DFT results

Calculations on CoVSi (Pnma, orthorhombic) with MACE-MPA-0 (machine-learned potential) yield a conventional cell volume of 144.6 Å³ and a number of atoms in the cell of 12.
Calculations on Al₃Zn₂MgSb₃Te₃ (Cm, monoclinic) with r2SCAN meta-GGA yield a conventional cell volume of 713.1 Å³ and a number of atoms in the cell of 24.